compound	space group	case	method	remark	result
LiS	P63/mmc	+4.5% biaxial strain in the (0001) plane	TPSS	-	harmonic average of the effective mass of holes over crystal directions 0.905 mₑ
YAgO2	C2/m, no. 12	-	SCAN+rVV10	doubtful	harmonic average of the effective mass of holes over crystal directions 1.037 mₑ
Y3BiO2S4	Cm, no. 8	-	GGA-PBEsol	-	harmonic average of the effective mass of holes over crystal directions 1.237 mₑ; G_H 39.22 GPa; modulus of elasticity (Hill average) 103.2 GPa; maximum zone-centre vibrational frequency of the computational cell 533.1 cm^-1; Poisson's ratio from the Hill-averaged bulk and shear moduli 0.315; longitudinal wave speed c_L in a polycrystal 5.166 km s⁻¹
Mg2CdZn3Te6	P3m1, no. 156	-	r2SCAN meta-GGA	-	harmonic average of the effective mass of holes over crystal directions 0.378 mₑ
CaZn2SeO6	R3, no. 146	-	GGA-PBEsol	doubtful	harmonic average of the effective mass of holes over crystal directions 4.784 mₑ
Ga6PAs5	C2, no. 5	-	DFT-LDA	-	harmonic average of the effective mass of holes over crystal directions 0.063 mₑ
SrCdO2	Pnma	-	GGA-PBEsol	-	harmonic average of the effective mass of holes over crystal directions 1.425 mₑ; G_H 48.35 GPa; modulus of elasticity (Hill average) 125.5 GPa; Poisson's ratio from the Hill-averaged bulk and shear moduli 0.298; longitudinal wave speed c_L in a polycrystal 5.091 km s⁻¹
MgHgZn2S4	P3m1, no. 156	-	GLLB-SC	-	harmonic average of the effective mass of holes over crystal directions 0.550 mₑ
InSbSe	Pm, no. 6	2D form, 1 layer	r2SCAN+rVV10	-	harmonic average of the effective mass of holes over crystal directions 3.630 mₑ
Cd2Zn8Se3S5Te2	C2, no. 5	-	DFT-LDA	-	harmonic average of the effective mass of holes over crystal directions 0.500 mₑ
HfSi3C4	Amm2, no. 38	-	GGA-PBEsol	-	harmonic average of the effective mass of holes over crystal directions 1.422 mₑ; G_H 88.88 GPa; modulus of elasticity (Hill average) 230.8 GPa; Poisson's ratio from the Hill-averaged bulk and shear moduli 0.298; longitudinal wave speed c_L in a polycrystal 7.485 km s⁻¹
MgHgTe2	Amm2, no. 38	-	TASK	-	harmonic average of the effective mass of holes over crystal directions 0.257 mₑ
C18H12F4	P-1	-	non-SCC DFTB+LJ (tight binding)	doubtful	harmonic average of the effective mass of holes over crystal directions 3.292 mₑ
NO2	P-1	at 4.5 GPa	r2SCAN+D3(BJ)	doubtful	harmonic average of the effective mass of holes over crystal directions 1.077 mₑ
CH4N2Te	Pnma, no. 62	-	rVV10	-	harmonic average of the effective mass of holes over crystal directions 1.642 mₑ
NaFeO3	R-3, no. 148	-	HSE06 hybrid DFT	doubtful	harmonic average of the effective mass of holes over crystal directions 1.824 mₑ